Simulation summary

PBEsol gives ScNdGe (space group I4/mmm) a cell volume V (Z = 4) of 285.2 Å³. r²SCAN predicts that Rh4NiFe3 (space group Pmmm) has a cell volume (Z = 1) of 105.6 Å³.